Simulation summary

compound; symmetry; method; result
magnesium zinc oxide MgZnO₂; Cm; PBEsol; "unit cell volume 283.9 Å³; number of formula units Z 6"
Sn2CGe; P3m1; LDA; volume of the conventional unit cell (4 atoms) 85.73 Å³